Simulation summary

## hexagonal As4 La1 Rh6 (P$\bar{6}$m2)
r2SCAN meta-GGA results
distance between the nearest rhodium and arsenic atoms: 2.45 Å
distance between the nearest lanthanum and arsenic atoms: 3.09 Å

## Sr2SnIrO6 (P21/c)
r2SCAN meta-GGA results
enthalpy of formation: -2.11 eV/atom

## HfSi2 on GaP(110)
r²SCAN with HSE06 band edges results
remark: this method failed a lab check: a barrier's change between two contacts on one III–V crystal; this method failed a lab check: a barrier's change between two nitrides or other such compounds on Si or Ge
Schottky barrier to the conduction band: 1.06 eV
Schottky barrier to the valence band: 1.18 eV

## weberite-type Gd$_3$TaO$_7$ (C222$_1$)
r2SCAN meta-GGA results
enthalpy of formation: -3.63 eV/atom

## cubic K3 O3 Sb1 (P2$_1$3)
r²SCAN shifted to the HSE06 gap results
lowest photon energy with direct absorption coefficient α$_{dir}$ ≥ 10 μm⁻¹: 4.44 eV
α$_{direct}$ at λ = 589 nm: 0.00 per μm
ideal solar cell efficiency η (thickness L = 0.5 μm, direct absorption): 0.0 %

## trigonal Co3 Fe2 Ge1 (P$\bar{3}$m1)
r2SCAN meta-GGA results
real dielectric function ε$_1$(633 nm): -4.5
imaginary relative permittivity (2nk) at 633 nm: 22

## monoclinic C20 F14 S2 (C2/m)
r²SCAN+rVV10 results
energy spacing of the two uppermost valence bands: 0.51 eV

## orthorhombic B4 Co1 Cr4 Ni1 (Pmmm), under biaxial strain of +2% in the (100) plane, other dimensions fixed
OFR2 results
DOS within ~0.2 eV of E$_F$: 0.702 states/eV per atom

## tetragonal Cu2 Hf1 Zr1 (P4/mmm)
r2SCAN meta-GGA results
absolute value of the spin moment μ$_S$ at the Hf site (SOC included): 0.22 μB
absolute value of the spin moment μ$_S$ at the Zr site (SOC included): 0.53 μB
total spin moment M$_{spin}$ with spin–orbit coupling (SOC): 1.49 μB per formula unit

## pentahydrite (MgSO$_4$·5H$_2$O), holes
HSE06 + SOC results
remark: The holes are so heavy that they may hop rather than move in bands, which the calculation assumes
peak relaxation-time-normalized power factor at 300 K: 2.0 ×10¹⁰ W/(m K² s)
peak relaxation-time-normalized power factor at 600 K: 2.1 ×10¹⁰ W/(m K² s)
peak relaxation-time-normalized power factor at 900 K: 2.2 ×10¹⁰ W/(m K² s)

## triclinic C$_{14}$H$_{28}$N$_2$O$_{12}$Zn (P$\bar{1}$), electron transport
HSE06 + SOC results
remark: The electrons are so heavy that they may hop rather than move in bands, which the calculation assumes
S (600 K, doping 1e+18 cm⁻³): -706 μV/K
S (600 K, doping 1e+19 cm⁻³): -508 μV/K
S (600 K, doping 1e+20 cm⁻³): -307 μV/K
S (600 K, doping 1e+21 cm⁻³): -89 μV/K

## tetragonal Cl4 Tl1 V1 (I4$_1$/amd)
r²SCAN+U+rVV10 results
energy above the convex hull: 122 meV per atom
crystallographic density D$_x$: 3.35 g/cm^3
formation energy with SOC: -1.261 eV/atom

## MgTi2Pt2 (P4/mbm), (101) surface, 9.6 Å film
HSE12s results
remark: doubtful: it includes the strain energy of another functional's geometry
surface energy γ: 1.87 J/m²

## CmAs, (001) slab, thickness ca. 12 Å, Cm → Er substitution at the outermost Cm positions
PBEsol+U results
electron work function: 4.14 eV

## β-SnB$_4$O$_7$(100) surface, top layer SnO, then B, from the bulk band edges
HSE06 hybrid DFT results
surface ionisation energy: 5.61 eV

## rhombohedral Ge1 Sb1 Se3 (R$\bar{3}$), uniaxial strain ∥ [1$\bar{1}$00]: -0.5%
r²SCAN+D3(BJ) results
lowest zone-centre optic mode frequency (negative when imaginary): 32.48 1/cm

## tetragonal Ag3 Ga1 Te4 (I$\bar{4}$2m)
WC results
DOS within ~0.2 eV of E$_F$: 0.655 states/eV per atom

## monoclinic Cr1 O6 Se1 Sr1 (C2)
r2SCAN meta-GGA results
magnetization M: 0.00 μB per atom

## YbTe3O8 (P-1)
r2SCAN meta-GGA results
average partial charge on ytterbium by Bader partitioning: 2.03 e
average partial charge on tellurium by Bader partitioning: 2.65 e
average partial charge on oxygen by Bader partitioning: -1.25 e

## TiMoCo3Pt3 (P-4m2), -0.75% biaxial strain in the (001) plane
r2SCAN meta-GGA results
DOS within ~0.2 eV of E$_F$: 0.637 states/eV per atom
spin polarisation in the vicinity of the Fermi level: -27.27 %
highest spin moment of any atom: 1.781 μB

## tetragonal Ba2 Bi1 Ge3 Mg4 (P$\bar{4}$m2)
r2SCAN meta-GGA results
CIELAB lightness: 73
redness (a*): -1
b* coordinate in CIELAB colour space: -7
CIELAB chroma C*: 7

## Y3GaC (Pm-3m)
r2SCAN meta-GGA results
enthalpy of formation: -0.66 eV/atom

## La2Pt2Ag (P4/mbm)
r2SCAN meta-GGA results
incompressibility: 86 GPa

## BaAuIn2 (Cmcm)
r2SCAN meta-GGA results
Ba-5d N(E$_F$) per eV per Ba atom: 0.53
Au-5d N(E$_F$) per eV per Au atom: 0.080
In-5s N(E$_F$) per eV per In atom: 0.065
In-5p N(E$_F$) per eV per In atom: 0.48